Simulation summary

full-Heusler Ru2VSi by rVV10 → spin moment of V 0.79 μB
rock-salt VN [Fm-3m] by r2SCAN0 → spin moment of V 1.43 μB